Computed values

crystal, space group, theory, volume of the conventional unit cell [Å³], number of atoms in the cell, volume per atom [Å³]
Cr₃V₂S₆Cl₂, "P3̄m1, trigonal", DFT-r2SCAN, 233.9, 13, 17.99